Computed values

r2SCAN+rVV10 gives LiAgRuBr6 in P-31c, no. 163 a maximum ruthenium nuclear quadrupole resonance (NQR) frequency of 29.9 MHz, a Vzz at the Br nucleus of 35.3 ×10²¹ V/m², a η of the EFG at Br of 0.31, a Br quadrupolar coupling magnitude of 263 MHz and a maximum bromine nuclear quadrupole resonance (NQR) frequency of 134 MHz.
r2SCAN+rVV10 predicts that Ag3TaS4 in P-43m, no. 215 has a maximum sulfur nuclear quadrupole resonance (NQR) frequency of 2.47 MHz.
r2SCAN+U gives K2SrNi(NO2)6 in Fm-3, no. 202 a maximum nitrogen nuclear quadrupole resonance (NQR) frequency of 4.12 MHz, a Vzz at the O nucleus of -20.1 ×10²¹ V/m², a η of the EFG at O of 0.57, an O quadrupolar coupling magnitude of 12.5 MHz and a maximum oxygen nuclear quadrupole resonance (NQR) frequency of 3.54 MHz.